| crystal | symmetry | theory | unit-cell volume (Z = 1) [Å³] |
|---|---|---|---|
| Ca₂PbSnO₆ | P4/mmm | DFT (PBEsol) | 139.0 |